Calculated properties

| Crystal | Symmetry | Functional | Result |
|---|---|---|---|
| Hf2ZrSb | Cmcm | r²SCAN | modulus of the zirconium nuclear quadrupole coupling e²Qq/h 27.8 MHz; position of the highest-frequency peak in the zirconium NQR spectrum 7.54 MHz; principal EFG component V_zz at the Sb site -4.47 ×10²¹ V/m²; asymmetry parameter of the electric field gradient at Sb 0.23; modulus of the antimony nuclear quadrupole coupling e²Qq/h 58.7 MHz; position of the highest-frequency peak in the antimony NQR spectrum 17.4 MHz |
| TaRuBe | P-62m, hexagonal | r²SCAN | modulus of the ruthenium nuclear quadrupole coupling e²Qq/h 90.8 MHz; position of the highest-frequency peak in the ruthenium NQR spectrum 25.4 MHz |
| Sr2Ru2Si2C | C2/m, monoclinic | r²SCAN | modulus of the ruthenium nuclear quadrupole coupling e²Qq/h 19.5 MHz; position of the highest-frequency peak in the ruthenium NQR spectrum 5.24 MHz; principal EFG component V_zz at the Si site 3.75 ×10²¹ V/m²; asymmetry parameter of the electric field gradient at Si 0.79; principal EFG component V_zz at the C site -3.56 ×10²¹ V/m²; asymmetry parameter of the electric field gradient at C 0.31 |
| CaGdNi2Al4 | Amm2, orthorhombic | r²SCAN | modulus of the gadolinium nuclear quadrupole coupling e²Qq/h 485 MHz; position of the highest-frequency peak in the gadolinium NQR spectrum 275 MHz |
| La2CuAg3Sn4 | P-4m2 | r²SCAN | modulus of the copper nuclear quadrupole coupling e²Qq/h 6.11 MHz; position of the highest-frequency peak in the copper NQR spectrum 3.06 MHz |
| SrCaAu2As2 | P-3m1 | r²SCAN | modulus of the calcium nuclear quadrupole coupling e²Qq/h 0.106 MHz; position of the highest-frequency peak in the calcium NQR spectrum 0.023 MHz; principal EFG component V_zz at the As site -15.8 ×10²¹ V/m²; asymmetry parameter of the electric field gradient at As 0.00; modulus of the arsenic nuclear quadrupole coupling e²Qq/h 119 MHz; position of the highest-frequency peak in the arsenic NQR spectrum 59.6 MHz |
| MgZrPd2Cu2Al2 | P-4m2, tetragonal | r²SCAN | modulus of the zirconium nuclear quadrupole coupling e²Qq/h 13.0 MHz; position of the highest-frequency peak in the zirconium NQR spectrum 3.90 MHz; principal EFG component V_zz at the Pd site -1.31 ×10²¹ V/m²; asymmetry parameter of the electric field gradient at Pd 0.21; modulus of the palladium nuclear quadrupole coupling e²Qq/h 20.8 MHz; position of the highest-frequency peak in the palladium NQR spectrum 6.20 MHz |
| AgCdScBr6 | P-31c | r²SCAN+rVV10 | modulus of the scandium nuclear quadrupole coupling e²Qq/h 0.550 MHz; position of the highest-frequency peak in the scandium NQR spectrum 0.118 MHz; principal EFG component V_zz at the Br site -18.6 ×10²¹ V/m²; asymmetry parameter of the electric field gradient at Br 0.37; modulus of the bromine nuclear quadrupole coupling e²Qq/h 139 MHz; position of the highest-frequency peak in the bromine NQR spectrum 70.9 MHz |
| Rb4MnBr6 | R-3c, rhombohedral | r²SCAN+U+rVV10 | modulus of the bromine nuclear quadrupole coupling e²Qq/h 84.7 MHz; position of the highest-frequency peak in the bromine NQR spectrum 42.7 MHz |
| La2Au4InAl3 | P-4m2 | r²SCAN | modulus of the indium nuclear quadrupole coupling e²Qq/h 76.9 MHz; position of the highest-frequency peak in the indium NQR spectrum 12.8 MHz |
| C7H17Br2MnNO4 | P21, monoclinic | r²SCAN+rVV10 | modulus of the manganese nuclear quadrupole coupling e²Qq/h 8.45 MHz; position of the highest-frequency peak in the manganese NQR spectrum 2.52 MHz |
| CsAgCu2Br4 | I222 | r²SCAN+rVV10 | modulus of the bromine nuclear quadrupole coupling e²Qq/h 124 MHz; position of the highest-frequency peak in the bromine NQR spectrum 70.7 MHz |